First-principles data

C6H4BrNO [P21/c]
functional: r²SCAN+rVV10
elastic constant C11: 38.2 GPa
elastic constant C12: 7.8 GPa
elastic constant C13: 6.9 GPa
elastic constant C22: 35.4 GPa
elastic constant C23: 1.1 GPa
elastic constant C33: 17.9 GPa

scandium trialuminide (ScAl₃) [R3̄m]
functional: r²SCAN
elastic constant C11: 165 GPa
elastic constant C12: 44.9 GPa
elastic constant C13: 54.0 GPa
elastic constant C33: 189 GPa
elastic constant C44: 82.9 GPa
elastic constant C14: -3.6 GPa

Sc₂InS [R3̄m]
functional: r²SCAN
elastic constant C11: 140 GPa
elastic constant C12: 34.4 GPa
elastic constant C13: 62.5 GPa
elastic constant C33: 137 GPa
elastic constant C44: 58.3 GPa
elastic constant C14: 25.3 GPa

LaIr₂Si₂N [I4/mmm]
functional: r²SCAN
elastic constant C11: 304 GPa
elastic constant C12: 155 GPa
elastic constant C13: 128 GPa
elastic constant C33: 395 GPa
elastic constant C44: 87.3 GPa
elastic constant C66: 135 GPa

(ClF2)(BF4) [P21/c]
functional: r²SCAN+rVV10
elastic constant C46: 3.2 GPa

K₄Cd₂SnGe [Amm2]
functional: r²SCAN
elastic constant C44: 5.3 GPa
elastic constant C55: 17.2 GPa
elastic constant C66: 6.5 GPa

BaCaPt [P4/nmm]
functional: r²SCAN
elastic constant C11: 54.3 GPa
elastic constant C12: 21.8 GPa
elastic constant C13: 32.2 GPa
elastic constant C33: 44.7 GPa
elastic constant C44: 9.6 GPa
elastic constant C66: 20.1 GPa

C₁₂H₂₈Cs₂MgN₁₂O₂₂ [P1̄]
functional: r²SCAN+rVV10
elastic constant C11: 26.4 GPa
elastic constant C12: 16.9 GPa
elastic constant C13: 15.1 GPa
elastic constant C22: 65.5 GPa
elastic constant C23: 42.5 GPa
elastic constant C33: 70.0 GPa

SrHPO₃·H₂O [P2₁/c]
functional: r²SCAN+rVV10
elastic constant C11: 47.4 GPa
elastic constant C12: 23.3 GPa
elastic constant C13: 35.5 GPa
elastic constant C22: 104 GPa
elastic constant C23: 37.0 GPa
elastic constant C33: 92.0 GPa

Y₂CoPtSi₄ [Amm2]
functional: r²SCAN
elastic constant C44: 69.3 GPa
elastic constant C55: 70.7 GPa
elastic constant C66: 56.5 GPa

titanium(IV) fluoride (TiF₄) [Pnma]
functional: r²SCAN+rVV10
elastic constant C44: 12.5 GPa
elastic constant C55: 10.5 GPa
elastic constant C66: 19.3 GPa

Ta₃Mo₂Rh [P4/mmm]
functional: r²SCAN
elastic constant C11: 393 GPa
elastic constant C12: 194 GPa
elastic constant C13: 153 GPa
elastic constant C33: 412 GPa
elastic constant C44: 51.9 GPa
elastic constant C66: 69.0 GPa